DFT results

Formula	System	Method	Energy of substitution [eV]
cubic double perovskite strontium aluminum tantalate	Cu dopant on a Ta site, substituted fraction x = 1/4	r²SCAN+rVV10	12.5